{"compound": "SnAg2BaSe2S2", "space_group": "#5", "method": "r2SCAN+rVV10", "number of 5p electrons per tin atom in filled states": 2.0, "number of 4p electrons per selenium atom in filled states": 4.8, "selenium 4p band centre (filled states only, valence band top at zero) [eV]": -3.34, "number of 3p electrons per sulfur atom in filled states": 4.9, "sulfur 3p band centre (filled states only, valence band top at zero) [eV]": -3.66}
{"compound": "La3Au4Zn2", "space_group": "C2/m", "method": "r²SCAN", "number of 5d electrons per lanthanum atom in filled states": 2.4, "EF-referenced center of mass of the occupied La 5d partial DOS [eV]": -2.48, "number of 4f electrons per lanthanum atom in filled states": 0.2, "EF-referenced center of mass of the occupied La 4f partial DOS [eV]": -1.99, "number of 5d electrons per gold atom in filled states": 9.6, "EF-referenced center of mass of the occupied Au 5d partial DOS [eV]": -4.87}